compound & symmetry & theory & hole Fröhlich polaron binding energy [meV] & electron Fröhlich polaron binding energy [meV] \\
\hline
Fr2PdCl6 & Fm-3m, #225 & r²SCAN & 81 & 44 \\